Simulation summary

- Sr2V0.25Ir0.75O4 [I4/mmm], random-alloy phase: HSE06 computed band gap 0.72 eV
- AgBr4HgLi [Imma]: HSE06 computed band gap 1.93 eV
- CuSn2S4 [Fd-3m]: HSE06 computed band gap 0.00 eV
- SrO2 [Pnma]: GW (G0W0 from r²SCAN) computed band gap 5.61 eV